La₅In₃O (I4/mcm, no. 140); r²SCAN; electron occupation of the 5d subshell per lanthanum atom 1.8; normalized first moment of the occupied La 5d projected density of states about E_F -1.78 eV; electron occupation of the 4f subshell per lanthanum atom 0.1; normalized first moment of the occupied La 4f projected density of states about E_F -1.64 eV; electron occupation of the 5s subshell per indium atom 1.2; normalized first moment of the occupied In 5s projected density of states about E_F -5.20 eV
fluorite-type CoSi₂ (Fm3̄m, no. 225), isolated Cr solute atom; r²SCAN (remark: it replaces Si); dissolution enthalpy under solute-saturated conditions 0.98 eV; volume change 0.4 Å³ per solute atom
Mg₄Ni₃In₈ (P4̄m2, no. 115); r²SCAN; ħω_p 5.81 eV; root-mean-square Fermi velocity 7.61 ×10⁵ m/s; figure of merit ρ_0λ 12.4 ×10⁻¹⁶ Ω m²; lowest plasma frequency ω_p 4.84 eV; largest principal value of ω_p 6.23 eV; figure of merit ρλ along the optimal transport axis 11.0 ×10⁻¹⁶ Ω m²
Fe3Co4 (R-3m); r²SCAN; G-modulus 118 GPa; Young's modulus (Y) 296 GPa; Poisson ratio (ν) 0.25; crystal density 8.44 g/cm^3; K 200 GPa; elastic anisotropy index Aᵁ 0.51
Zr₂NbPt (Ama2, no. 40); r²SCAN; ρλ along the worst axis 14.4 ×10⁻¹⁶ Ω m²
RaPH (R3m); r²SCAN+rVV10; phonon free energy F_ph(50 K) 78 meV/atom; phonon free energy F_ph(100 K) 73 meV/atom; phonon free energy F_ph(200 K) 53 meV/atom; phonon free energy F_ph(298 K) 23 meV/atom; phonon free energy F_ph(600 K) -102 meV/atom; phonon free energy F_ph(1000 K) -322 meV/atom
NaInS₂ (R3̄m, no. 166); HSE06+D3; net spin moment 0.00 Bohr magnetons per atom
InGaBi₂S₂ (Cm, no. 8), strained +1.12% in shear between [001] and [010]; HSE06+D3(BJ); frequency of the lowest Γ-point optical mode (negative values denote imaginary frequencies) 48.00 cm⁻¹